## V₅Cr₅Ge₆ [Cm, No. 8]
r2SCAN meta-GGA results
net magnetization: 0.031 T
electron spin polarisation at εF: 5 %

## rock salt InTe
HSE12s results
remark: doubtful: the k-mesh, or the interpolation on it, may be too coarse
DOS within ~0.4 eV of EF: 0.419 states/eV per atom

## BaIn₃Sn [Cmcm, No. 63]
r2SCAN meta-GGA results
spectral width of the indefinite-permittivity range: 0.08 eV
mean interband ε″ (800–2500 nm): 28

## LaOCl/WSe₂ heterobilayer
r2SCAN+rVV10 with HSE06 band edges results
conduction band discontinuity ΔEc (positive if higher in LaOCl): 1.34 eV

## YZr₅O₁₂ [P1, No. 1]
r2SCAN meta-GGA results
electron effective mass m* along a direction tilted 29° from the reciprocal axis b*: 2.1 m_e
me* at 43° from c: 34 m_e
effective electron mass at 44° to the ab-plane normal: 38 m_e

## YAuAgMg [F-43m, No. 216]
optB86b-vdW results
DOS within ~0.2 eV of EF: 0.651 states/eV per atom
average Fermi velocity: 5.766 10⁵ m/s

## Ca₆RhGa₂ [P-62m, No. 189]
r2SCAN meta-GGA results
average volume per atom: 28 Å³ per atom

## CaSiO₃ [Imma, No. 74]
r2SCAN meta-GGA results
Fröhlich coupling constant α for electrons: 1.80
stabilisation energy of the electron polaron: 176 meV
polaron-renormalized electron effective mass: 0.61 m_e
hole Fröhlich coupling constant: 3.33
binding energy of the hole polaron: 333 meV

## Mn₃Ni₅ [Cmmm, No. 65]
r2SCAN meta-GGA results
average self-force constant of Mn: 160 N/m
average self-force constant of Ni: 150 N/m

## monolayer PbI2 on NbN(100)
r2SCAN+rVV10 results
remark: the sheet didn't stay whole
unrelaxed W_sep: 0.791 J/m2
vertical separation dz at the interface: 3.10 angstrom
work function Φ of the contact: 3.25 eV
ΔE_vac on adding the sheet: 0.944 eV

## Y₃Zn [P4/mmm, No. 123]
r2SCAN meta-GGA results
energy above the hull (EAH): 51 meV per atom
crystal binding energy relative to isolated atoms: 3.61 eV atom⁻¹
theoretical density: 4.88 g/cm3

## CuMg₂AlSe₄ [I-42m, No. 121]
r2SCAN+rVV10 results
lattice contribution to the thermal conductivity along a at 300 K (Boltzmann transport, r2SCAN functional): 6.01 W m⁻¹ K⁻¹
lattice thermal cond. κ_latt ∥ b (T = 300 K, r2SCAN, Boltzmann eq.): 6.01 W m⁻¹ K⁻¹
lattice thermal conductivity κL in the c direction at 300 K from the phonon BTE with the r2SCAN functional: 5.82 W m⁻¹ K⁻¹
mean free path above which phonons carry half of the heat at 300 K (Boltzmann transport, r²SCAN): 104.0 nm
isotopically pure average lattice thermal conductivity at 300 K (r2SCAN, BTE): 6.07 W m⁻¹ K⁻¹
r2SCAN BTE 4ph share of heat-carrying phonon scattering at T = 300 K: 18.2 %